Computed values

We ran SevenNet-l3i5 (machine-learned potential) on monoclinic HfNbMo₂ (P2/m, no. 10) and found that its unit cell volume (Z = 1) is 70.68 Å³ and its volume per atom is 17.67 Å³.